First-principles data

Within r2SCAN, Rh4Pt5 in I4/mmm is found to have a site moments (Rh) of 0.83 μB.

La3NiSe4 in I-42d was studied in Meep, on r2SCAN, where its wire-grid extinction ratio at 248 nm equals 47.5 dB and its wire-grid transmittance at 248 nm equals 41 %.

Within r2SCAN, LiCaGe2 in Pnma (remark: metallic, and in good metals electrons carry most of the heat) is found to have a bulk over shear modulus of 1.37, a longitudinal sound speed of 4.91 km/s, a transverse sound speed of 2.99 km/s, a mean sound speed of 3.30 km/s, a Debye temperature of 356 K and a minimum lattice thermal conductivity of 0.80 W/(m K).

CaNiO(AsO4) in P212121 was studied in r2SCAN+U, where its electron density of states mass equals 0.85 m_e, its effective density of conduction states at 300 K equals 2e+19 per cm³, its distance to the next conduction band of its spin equals 0.00 eV, its distance to the conduction bottom of the other spin equals 1.78 eV, its hole mass equals 6.2 m_e and its hole density of states mass equals 7.2 m_e.